Computed values

KCeUS₄ (Imma, no. 74) by r²SCAN+rVV10 -> electron effective mass along [001] 4.0 m_e, a-axis electron effective mass 4.3 m_e, effective mass of electrons along the crystallographic b axis 4.7 m_e
KBaFeO3 (Cmce) by r²SCAN+U -> a-axis electron effective mass 13 m_e
Be₂GeCl₆ (C2/c, no. 15) by r2SCAN meta-GGA -> conduction-band effective mass 10° off the bc-plane normal 0.78 m_e, effective mass of electrons along the crystallographic b axis 1.3 m_e, electron effective mass at 10° from the c axis 9.0 m_e
Sn₆TaOF₁₅ (Cc, no. 9) by r2SCAN meta-GGA -> effective mass of electrons along the crystallographic b axis 41 m_e
stannum indium sulfide (R3m, no. 160) by r2SCAN meta-GGA -> m_e* in the ab plane 0.16 m_e, electron effective mass along [001] 0.20 m_e
LuAc2SbO7 (Imma) by r2SCAN meta-GGA -> electron effective mass along [001] 0.39 m_e, effective mass of electrons along the crystallographic b axis 0.43 m_e, a-axis electron effective mass 0.49 m_e
C15H17FN2O5 (P21) by r²SCAN+rVV10 -> a-axis electron effective mass 4.3 m_e, effective mass of electrons along the crystallographic b axis 16 m_e
steedeite (NaMn₂H₂Si₃BO₁₁) by r²SCAN+U -> effective mass m_n* for electrons 5° away from the a axis 0.46 m_e, m_e* at 9° from b 0.48 m_e, electron effective mass at 4° from c* 0.50 m_e